| formula | symmetry | theory | result |
|---|---|---|---|
| GdAl2 | Fd-3m | MACE-MPA-0 (machine-learned potential) | unit cell volume (Z = 8) 495.2 Å³ |
| LuGaO3 | C2/m, #12 | WC | unit cell volume 241.3 Å³; number of formula units Z 4; volume per atom 12.07 Å³ |
| Sr3CaS2Cl4 | Pm | rVV10 | unit cell volume 286.2 Å³; number of formula units Z 1 |
| LaMgTiN3 | C2/c, #15 | r2SCAN | unit cell volume (24 atoms) 308.4 Å³; volume per atom 12.85 Å³ |